Compound; Symmetry; Theory; Volume of the unit cell (Z = 4) [Å³]
SrTlAs; Pnma, no. 62; r²SCAN+rVV10; 353.0